Computed values

At the r2SCAN+rVV10 level, non-crystalline 69.1HfO₂–27.8SiO₂–3.1Al₂O₃ (mol%) (remark: a learned potential made the glass) shows a lattice vibrational entropy at 300 K of 2.20 k_B per atom and a ZPVE of 78.8 meV per atom.
At the r2SCAN level, Ba₂Ca₃Al₃Ge₄ (No. 189) shows a hull distance of 21 meV per atom, a cohesive energy (E_coh) of 3.65 eV/atom, a N(EF) of 0.66 per eV per atom, a bare electronic specific heat coefficient γ of 18.6 mJ/(mol K²) and a ρ of 3.85 g/cc.
At the r2SCAN level, NaYO2 (C2/c) shows a heat capacity at constant volume (50 K) of 10.8 J/(mol K), a heat capacity at constant volume (100 K) of 36.0 J/(mol K), a heat capacity at constant volume (200 K) of 70.0 J/(mol K), a heat capacity at constant volume (298 K) of 84.0 J/(mol K), a heat capacity at constant volume (600 K) of 95.2 J/(mol K) and a heat capacity at constant volume (1000 K) of 98.0 J/(mol K).
At the r2SCAN+rVV10 level, CdSnSbAs (I212121) shows a hull distance of 21 meV per atom, a cohesive energy (E_coh) of 2.76 eV/atom, a N(EF) of 0.002 per eV per atom, a bare electronic specific heat coefficient γ of 0.020 mJ/(mol K²), a ρ of 5.71 g/cc and a formation energy with SOC of -0.096 eV/atom.
At the r2SCAN+rVV10 level, Mg₂Ga₂Se₅ (No. 164) shows a heat capacity at constant volume (50 K) of 68.4 J/(mol K), a heat capacity at constant volume (100 K) of 140.4 J/(mol K), a heat capacity at constant volume (200 K) of 195.3 J/(mol K), a heat capacity at constant volume (298 K) of 210.6 J/(mol K), a heat capacity at constant volume (600 K) of 220.5 J/(mol K) and a heat capacity at constant volume (1000 K) of 223.2 J/(mol K).
According to r2SCAN+U, Mg2NiWO6 (R3) has a heat capacity at constant volume (50 K) of 18 J/(mol K), a heat capacity at constant volume (100 K) of 63 J/(mol K), a heat capacity at constant volume (200 K) of 142 J/(mol K), a heat capacity at constant volume (298 K) of 185 J/(mol K), a heat capacity at constant volume (600 K) of 229 J/(mol K) and a heat capacity at constant volume (1000 K) of 242 J/(mol K).
At the ab initio molecular dynamics (r2SCAN+rVV10, at a learned potential's melting point) level, La8SnSb5 (I-4) shows an enthalpy of fusion from ab initio molecular dynamics of 382 kJ/mol, a volume change on melting of 5.0 %, an AIMD crystal volume at the calculated melting temperature of 35.55 Å³/atom, a DFT-MD liquid density ρL at the computed Tm of 5.84 g/cc, a liquid-phase diffusion constant ⟨D⟩ averaged over all atoms at the computed melting point, from DFT-MD of 1.4 10⁻⁵ cm²/s and a DFT-MD melt DOS(EF) at the computed melting point of 0.90 per eV and atom.
According to r2SCAN, Ag₂TiSiO₅ (No. 129) has a lattice vibrational entropy at 50 K of 45.0 J/(mol K), a lattice vibrational entropy at 100 K of 92.7 J/(mol K), a lattice vibrational entropy at 200 K of 171.0 J/(mol K), a lattice vibrational entropy at 298 K of 232.2 J/(mol K), a lattice vibrational entropy at 600 K of 363.6 J/(mol K) and a lattice vibrational entropy at 1000 K of 471.6 J/(mol K).
According to r2SCAN, Na₂BaCuV₂O₈ (No. 15) has a heat capacity at constant volume (50 K) of 56 J/(mol K), a heat capacity at constant volume (100 K) of 137 J/(mol K), a heat capacity at constant volume (200 K) of 227 J/(mol K), a heat capacity at constant volume (298 K) of 270 J/(mol K), a heat capacity at constant volume (600 K) of 322 J/(mol K) and a heat capacity at constant volume (1000 K) of 339 J/(mol K).
At the r2SCAN level, La2MnTiS6 (P21/c) shows a lattice vibrational entropy at 50 K of 34 J/(mol K), a lattice vibrational entropy at 100 K of 105 J/(mol K), a lattice vibrational entropy at 200 K of 231 J/(mol K), a lattice vibrational entropy at 298 K of 320 J/(mol K), a lattice vibrational entropy at 600 K of 487 J/(mol K) and a lattice vibrational entropy at 1000 K of 613 J/(mol K).
According to PBEsol+DMFT, Ru (Fm-3m) has a Sommerfeld coefficient of 3.145 mJ/(mol K²). Measurements on Ru (P63/mmc) find a Sommerfeld coefficient of 3.1 mJ/(mol K²).
According to a learned potential, harmonic, at constant volume, without any electrons' part, on a structure that the potential relaxed and DFT didn't, PrAg3Te3 (R-3) has a lattice specific heat Cv at 298 K (harmonic phonons, ML potential) of 171.5 J/(mol K).
At the r2SCAN level, Na₂Au₃TlAs₂ (No. 166) shows a hull distance of 7 meV per atom, a cohesive energy (E_coh) of 2.87 eV/atom, a N(EF) of 0.03 per eV per atom, a bare electronic specific heat coefficient γ of 0.56 mJ/(mol K²), a ρ of 8.71 g/cc and a formation energy with SOC of -0.329 eV/atom.
At the r2SCAN level, CaBiO(PO4) (P-1) shows a lattice vibrational entropy at 50 K of 15.2 J/(mol K), a lattice vibrational entropy at 100 K of 48.8 J/(mol K), a lattice vibrational entropy at 200 K of 112.0 J/(mol K), a lattice vibrational entropy at 298 K of 164.0 J/(mol K), a lattice vibrational entropy at 600 K of 277.6 J/(mol K) and a lattice vibrational entropy at 1000 K of 372.8 J/(mol K).
At the PBEsol+DMFT level, Ta2NbIr (P42/mmc) shows a Sommerfeld coefficient of 4.836 mJ/(mol K²).
At the r2SCAN+rVV10 level, Eu₃SbBr₃ (No. 221) shows a hull distance of 34 meV per atom, a cohesive energy (E_coh) of 4.00 eV/atom, a N(EF) of 0.06 per eV per atom, a bare electronic specific heat coefficient γ of 0.91 mJ/(mol K²), a ρ of 5.54 g/cc and a formation energy with SOC of -1.930 eV/atom.
At the r2SCAN+rVV10 level, Ca₂Sc₂Bi₂S (No. 139) shows a hull distance of 90 meV per atom, a cohesive energy (E_coh) of 4.24 eV/atom, a N(EF) of 0.72 per eV per atom, a bare electronic specific heat coefficient γ of 11.90 mJ/(mol K²), a ρ of 5.40 g/cc and a formation energy with SOC of -1.213 eV/atom.
According to r2SCAN, harmonic, at constant volume, Na₄Li₇Cu₃SnTe₉ (No. 20) has a r²SCAN-calculated harmonic lattice heat capacity Cv at 298 K of 559 J/(mol K).
At the r2SCAN+rVV10 level, non-crystalline 27.2Ta₂O₅–52.9HfO₂–19.9Sc₂O₃ (mol%) (remark: a learned potential made the glass) shows a lattice vibrational entropy at 300 K of 2.36 k_B per atom and a ZPVE of 69.9 meV per atom.
At the r2SCAN level, WNi4P16 (C2/c) shows a hull distance of 12 meV per atom, a cohesive energy (E_coh) of 4.16 eV/atom, a N(EF) of 0.39 per eV per atom, a bare electronic specific heat coefficient γ of 19.1 mJ/(mol K²), a ρ of 4.99 g/cc and a formation energy with SOC of -0.309 eV/atom.
At the r2SCAN level, Y2Fe5Si4 (Fmmm) shows a hull distance of 117 meV per atom, a cohesive energy (E_coh) of 4.98 eV/atom, a N(EF) of 0.38 per eV per atom, a bare electronic specific heat coefficient γ of 9.9 mJ/(mol K²) and a ρ of 5.62 g/cc.
At the r2SCAN level, ScCrP (No. 189) shows a hull distance of 151 meV per atom, a cohesive energy (E_coh) of 4.61 eV/atom, a N(EF) of 0.48 per eV per atom, a bare electronic specific heat coefficient γ of 3.39 mJ/(mol K²) and a ρ of 4.70 g/cc.
According to PBEsol+DMFT, Hf₄Zr₂FeAs₂ (No. 38) (-3% strain applied along the [010] axis) has a Sommerfeld coefficient of 24.732 mJ/(mol K²).
At the r2SCAN level, amorphous Fe48P25Co22Si5 (remark: a learned potential made the glass) shows a lattice vibrational entropy at 300 K of 3.27 k_B per atom and a ZPVE of 42.3 meV per atom.